Computed values

1. Al4 As3 Ga4 P5 (space group P3m1): r2SCAN cell volume 340.4 Å³, number of formula units Z 1
2. S1 Se3 Sn8 Te4 (space group R-3m): r²SCAN+rVV10 unit cell volume (hexagonal axes) 1380 Å³, number of formula units Z 3
3. Au1 Pd2 Zr2 (space group I4/mmm): r2SCAN volume of the conventional unit cell 183.5 Å³, number of formula units Z 2
4. Bi1 Hf1 Mg1 (space group Fmmm): r2SCAN cell volume (24 atoms) 577.8 Å³
5. Co3Ni5B4 (space group Amm2): PBE volume of the conventional unit cell 209.5 Å³, number of atoms in the cell 24, volume per atom 8.731 Å³
6. Cs1 F5 Pb2 (space group I4/mcm): PBE unit-cell volume 700.5 Å³, number of atoms in the cell 32
7. Ir2 Mg2 Y1 (space group I4/mmm): PBEsol unit cell volume (Z = 2) 191.7 Å³
8. rock-salt NbC (space group Fm-3m): LDA cell volume (8 atoms) 88.34 Å³